Simulation summary

## B19 TiPt in Pmma, +4.5% uniaxial strain along [001]
HSE06 results
lowest optical phonon at the zone centre (negative if imaginary): 66.06 cm⁻¹

## Hf$_{4}$CN$_{3}$ in P-3m1, #164
PBEsol results
lowest optical phonon at the zone centre (negative if imaginary): 84.78 cm⁻¹
resistivity from phonons at 300 K (in the basal plane): 27.34 μΩ cm
resistivity from phonons at 300 K (along c): 11.55 μΩ cm
electron-phonon coupling constant λ: 0.412
electrons' mean free path at 300 K: 8.305 nm

## ZnCuBa$_{2}$ in R3m, #160
r2SCAN results
lowest optical phonon at the zone centre (negative if imaginary): 34.76 cm⁻¹

## Al$_{3}$BP$_{3}$N in Pmm2, #25
PBEsol results
lowest optical phonon at the zone centre (negative if imaginary): -563.2 cm⁻¹

## Pb$_{3}$La$_{4}$GeO$_{4}$ in I4mm, #107, in the La$_{4}$SnPb$_{3}$O$_{4}$ lattice
r2SCAN results
lowest optical phonon at the zone centre (negative if imaginary): 32.11 cm⁻¹

## AgAu$_{5}$Si in P4/mmm, #123
PBEsol results
lowest optical phonon at the zone centre (negative if imaginary): 58.19 cm⁻¹
resistivity from phonons at 300 K (in the basal plane): 8.843 μΩ cm
resistivity from phonons at 300 K (along c): 8.413 μΩ cm
electron-phonon coupling constant λ: 0.378
electrons' mean free path at 300 K: 12.67 nm

## LaFrO$_{2}$ in P6$_{3}$/mmc, #194
HSE06 results
lowest optical phonon at the zone centre (negative if imaginary): 30.00 cm⁻¹

## YScAu2Ge2 in P3m1, +1.6% biaxial strain in the (0001) plane
PET-OMat-S (machine-learned potential) results
lowest optical phonon at the zone centre (negative if imaginary): 63.46 cm⁻¹

## Ni$_{3}$ZrB in Pm-3m, #221
PBEsol results
lowest optical phonon at the zone centre (negative if imaginary): -109.9 cm⁻¹

## Mg2BeSe3 in Cc, on the lattice of Mg2BeS3
MACE-MPA-0 (machine-learned potential) results
lowest optical phonon at the zone centre (negative if imaginary): 44.31 cm⁻¹

## Sb$_{2}$S$_{3}$ in P2$_{1}$/c, #14, +0.8% (010) biaxial strain
r2SCAN+D3(BJ) results
lowest optical phonon at the zone centre (negative if imaginary): 28.36 cm⁻¹

## In$_{2}$As in P6$_{3}$/mmc, #194
PBEsol results
lowest optical phonon at the zone centre (negative if imaginary): -55.58 cm⁻¹

## KN$_{3}$ in R-3m, #166, applied [1-100]–[11-20] shear of +4.5%
r2SCAN results
lowest optical phonon at the zone centre (negative if imaginary): 122.3 cm⁻¹
mean electronic relative permittivity: 2.142
long-wavelength refractive index (mean over directions): 1.464
lab value: unstrained KN3 (I4/mcm): electronic permittivity 2.3

## CaRhP in P63/mmc
PET-OMat-S (machine-learned potential) results
lowest optical phonon at the zone centre (negative if imaginary): 73.25 cm⁻¹

## Al$_{2}$In$_{4}$NSbAs$_{4}$ in Pm, #6
r2SCAN results
lowest optical phonon at the zone centre (negative if imaginary): 35.83 cm⁻¹

## Y3Zn2Si in P4/mmm
GAM results
lowest optical phonon at the zone centre (negative if imaginary): 79.65 cm⁻¹